RbNaH2O2 [Pm] by r2SCAN => unit cell volume 96.64 Å³, number of formula units Z 1